First-principles data

[MACE-MPA-0 (machine-learned potential)] BeSeO [P213]: unit cell volume = 139.6 Å³, number of formula units Z = 4
[PBE] Fe3MnLi4As4O16 [Pm] (remark: not the ground state): unit cell volume (Z = 1) = 325.1 Å³
[HSE06] Ba2YInAg2S2Se4 [C2/m]: unit cell volume (24 atoms) = 616.8 Å³
[PBEsol] AgMo [P-6m2]: unit cell volume = 31.72 Å³, number of formula units Z = 1
[r2SCAN] Rh2Sb [Pnma]: unit cell volume = 192.8 Å³, number of atoms in the cell = 12, volume per atom = 16.07 Å³
[PBE] SnGe3C4 [R-3m]: unit cell volume (hexagonal axes) = 661.4 Å³, number of atoms in the cell = 48
[PET-OMat-S (machine-learned potential)] Au2TaTi5 [P-4m2]: unit cell volume = 135.0 Å³, number of atoms in the cell = 8, volume per atom = 16.87 Å³
[rMS-RPBEl] ThSi2-type yttrium disilicide: unit cell volume = 231.5 Å³, number of formula units Z = 4
[r2SCAN] MnCoN2 [R-3m]: unit cell volume (hexagonal axes) = 101.2 Å³, number of atoms in the cell = 12
[vdW-DF] PdIr [P4/mmm]: unit cell volume = 30.82 Å³, number of formula units Z = 1, volume per atom = 15.41 Å³
[HSE06] RbICl2 [R-3m]: unit cell volume (hexagonal axes) = 423.8 Å³, number of formula units Z = 3
[PET-OMat-S (machine-learned potential)] UCo4Pb [F-43m]: unit cell volume (Z = 4) = 346.1 Å³
[MACE-MPA-0 (machine-learned potential)] vacancy-ordered double perovskite cesium hexachlorotellurate(IV) [Fm-3m]: unit cell volume = 1297 Å³, number of formula units Z = 4
[optB86b-vdW] CaMg4Sb2Te2 [R-3m]: unit cell volume (hexagonal axes, 27 atoms) = 741.1 Å³
[r2SCAN] In4Tl4IrAc2 [I4/mmm]: unit cell volume = 613.8 Å³, number of atoms in the cell = 22, volume per atom = 27.90 Å³
[HSE06] AlCdAgTe3 [Cm]: unit cell volume = 388.3 Å³, number of formula units Z = 2, volume per atom = 32.36 Å³
[TM] Pd2AsTe3 [P-3m1]: unit cell volume (Z = 2) = 269.8 Å³
[r2SCAN] GaCu2ScO4 [P-3m1]: unit cell volume (Z = 1) = 95.25 Å³
[r2SCAN] PdTi3 [P4/mmm]: unit cell volume (Z = 1) = 65.48 Å³, volume per atom = 16.37 Å³
[PBEsol] Cu2YGaS4 [I-4]: unit cell volume = 327.6 Å³, number of formula units Z = 2
[HSE06] barium bismuth oxide (BaBiO3) [Pm-3m]: unit cell volume (Z = 1) = 82.70 Å³
[r2SCAN] SnW3 [Pm-3n]: unit cell volume = 133.5 Å³, number of formula units Z = 2, volume per atom = 16.69 Å³
[MACE-MPA-0 (machine-learned potential)] Cd2SnPb3Te6 [P-3m1]: unit cell volume (Z = 2) = 783.1 Å³, volume per atom = 32.63 Å³
[r2SCAN] CdSO4 [F-43m]: unit cell volume = 573.1 Å³, number of formula units Z = 4